DFT results

zinc-blende GaAs [F-43m], In on Ga's site next to interstitial Li by HSE06 (remark: shallow levels aren't counted) -> only stable charge 1 e
tetragonal As4Ni4Ti3 [I-42m, No. 121] by r2SCAN shifted to the HSE06 gap -> theoretical onset above band gap 0.35 eV, onset of direct absorption at 10 per μm 1.77 eV, direct absorption at 589 nm 44 per μm, efficiency of an ideal solar cell 0.5 μm thick by direct absorption 23.8 %
hexagonal SiSr2 [P63/mmc, No. 194] by r2SCAN -> resistivity times mean free path along worst axis 380 ×10⁻¹⁶ Ω m²
rhombohedral Cu3Ir [R-3m, No. 166] by r2SCAN -> electrons per atom (filled shells, Ir 5d) 8.0, band centre from the Fermi level (filled shells, Ir 5d) -3.44 eV, electrons per atom (filled shells, Cu 3d) 9.8, band centre from the Fermi level (filled shells, Cu 3d) -2.83 eV
Cr(NH3)4ICl2 [C2/m] by r2SCAN+U+rVV10 shifted to the HSE06 gap -> onset of direct absorption at 1 per μm 4.15 eV, theoretical onset above band gap 0.04 eV, onset of direct absorption at 10 per μm 4.21 eV, direct absorption at 589 nm 0.00 per μm, efficiency of an ideal solar cell 0.5 μm thick by direct absorption 0.0 %
tetragonal Li5OP [P4/mmm, No. 123] by r2SCAN -> mean electron mass 0.50 electron masses
monoclinic CrTa5 [C2/m, No. 12] by r2SCAN -> largest spin moment within a sphere 0.60 μB
orthorhombic CoNiSc3 [Pmmn, No. 59] by r2SCAN (remark: metallic, and in good metals electrons carry most of the heat) -> bulk over shear modulus 2.86, longitudinal sound speed 5.31 km/s, transverse sound speed 2.59 km/s, mean sound speed 2.91 km/s, Debye temperature 333 K, minimum lattice thermal conductivity 0.86 W/(m K)
orthorhombic FeCm2SbO7 [Imma, No. 74] by r2SCAN+U -> distance to the next valence band of its spin 0.27 eV
monoclinic NiPd4W [C2/c, No. 15] by r2SCAN -> site moments (Ni) 0.39 μB
cubic AlCo2Mn [Fm-3m, No. 225] by r2SCAN -> volume 11.3 Å³ per atom
orthorhombic InO4W [Pnma, No. 62] by r2SCAN -> density 6.08 g/cm³, energy above competing phases 61 meV/atom, cohesive energy 5.65 eV/atom
monoclinic Cl6CsIn2K3 [C2/m, No. 12] by r2SCAN+rVV10 -> theoretical band gap 3.67 eV
hexagonal CuHfIn [P63mc, No. 186] by HSEsol -> density of states within about 0.2 eV of the Fermi level 0.179 states/eV per atom
monoclinic Ba3Ga2Ni4 [C2/m, No. 12] by r2SCAN -> field gradient Vzz (Ga) 9.92 ×10²¹ V/m², field gradient's asymmetry (Ga) 0.30, quadrupole coupling size (Ga) 41.0 MHz, highest NQR line (Ga) 20.8 MHz
hexagonal Al5Ti [P6322, No. 182] by MS2 -> theoretical band gap 0.00 eV